Computed values

Formula, Symmetry, Case, Functional, Result
NbTe2Br2, P-1, -, rVV10, lowest ω_opt(Γ) (< 0 if imaginary) 55.71 cm⁻¹
rhombohedral Hf2Ti2Ru, "R-3m, No. 166", keeping the Ti2Nb2Ru lattice, HSE, lowest ω_opt(Γ) (< 0 if imaginary) 116.6 cm⁻¹
LaTeF, R-3m, -, GGA-PBEsol, lowest ω_opt(Γ) (< 0 if imaginary) 13.53 cm⁻¹; average high-frequency dielectric constant 7.128; polarization-averaged long-wavelength refractive index 2.670
hexagonal Mn3Ge, "P63/mmc, No. 194", "+2.4% (0001) biaxial strain, out-of-plane dimension fixed", GGA-PBEsol, lowest ω_opt(Γ) (< 0 if imaginary) 116.1 cm⁻¹